Calculated properties

compound & space group & functional & magnetization due to electron spin [T] & observed \\
\hline
Co$_{4}$As$_{3}$S$_{5}$ & R3 & r²SCAN+SOC & 0.07 & - \\
Hf$_{2}$CrZn & P4/mmm & r²SCAN+SOC & 0.25 & - \\
Fe$_{15}$Co & Pm$\bar{3}$m & r²SCAN+SOC & 2.57 & - \\
Zr$_{6}$CoCu & I4/mmm & r²SCAN+SOC & 0.08 & - \\
C14 W$_{2}$Co$_{3}$Si & - & r²SCAN+SOC & 0.12 & - \\
Sc3CoNi2 & Cmmm & r²SCAN+SOC & 0.13 & - \\
FeCoP & P$\bar{6}$2m & r²SCAN+SOC & 0.80 & - \\
CrAl$_{10}$ & Fd$\bar{3}$m & r²SCAN+SOC & 0.08 & - \\
Fe & P6$_{3}$/mmc & r²SCAN+SOC & 2.72 & Fe (bcc, Im-3m): saturation magnetisation = 2.145 T \\
CuNiSe$_{2}$ & Pc & r²SCAN+SOC & 0.11 & - \\
Ni2RuRh5 & I4/mmm & r²SCAN+SOC & 0.68 & - \\
Fe4CoRhSi2 & P-4m2 & r²SCAN+SOC & 1.33 & - \\
Co5Si2B & I4/mcm & r²SCAN+SOC & 0.76 & - \\
Ba$_{2}$Rh$_{3}$ & P$\bar{3}$m1 & r²SCAN+SOC & 0.11 & - \\
MnCoIr6 & P4/mmm & r²SCAN+SOC & 0.07 & - \\
Ti$_{2}$Co$_{3}$Si$_{2}$ & R3m & r²SCAN+SOC & 0.13 & - \\
antiperovskite Fe$_{3}$PtN & - & r²SCAN+SOC & 1.80 & saturation moment per atom = 1.58 μB (fcc) \\
C22H30MnN12O8 & P-1 & r²SCAN+SOC & 0.09 & - \\
ZrVTe4 & P2/m & r²SCAN+SOC & 0.10 & - \\
IrPd2Pt & P4mm & r²SCAN+SOC & 0.25 & - \\
Fe2RhPd & P4/mmm & r²SCAN+SOC & 1.69 & - \\
LaCo$_{2}$Ga$_{2}$B & P4/mmm & r²SCAN+SOC & 0.23 & - \\
Y2Co3Ge & R-3m & r²SCAN+SOC & 0.44 & - \\
HfZrCoRh & F-43m & r²SCAN+SOC & 0.28 & - \\